Computed values

DFT-r2SCAN gives LaCu₄Al₈ [No. 139] a unit cell volume of 402.5 Å³ and a number of formula units Z of 2. DFT-r2SCAN predicts that Ca8Zn6CdSn [Cmmm] has a cell volume V of 813.2 Å³ and a number of atoms in the cell of 32. PET-OMAD-S (machine-learned potential) gives Zr₄HfO₁₀ [No. 71] a cell volume of 322.8 Å³ and a number of formula units Z of 2. r²SCANh gives ordered Hg₀.₅Zn₀.₅S [No. 160] a cell volume (hexagonal axes, 12 atoms) of 270.4 Å³ and a volume per atom of 22.53 Å³. PET-OMAD-S (machine-learned potential) gives TaNb2WSi4 [R3m] (remark: doubtful: it relaxed to a cell whose proportions differ from the given one's by over 8%) a unit cell volume (hexagonal axes) of 390.7 Å³ and a number of formula units Z of 3. DFT-r2SCAN gives MgCd₇O₈ [No. 156] a unit cell volume of 250.1 Å³ and a number of formula units Z of 1. DFT-r2SCAN gives InAl₃Sb₂As₂ [No. 160] a volume of the unit cell (hexagonal axes) of 658.1 Å³ and a number of formula units Z of 3. DFT-HSE06 gives CaLaPdCu [No. 6] a volume of the unit cell (4 atoms) of 100.6 Å³ and a volume per atom of 25.16 Å³.